Computed values

[hybrid DFT (HSE06)] m-hafnium oxide, Mg replacing Hf adjacent to Y replacing Hf (remark: the host may rearrange around Mg_Hf–Y_Hf(+2); shallow levels aren't counted): highest charge state in which the defect is stable = 2 e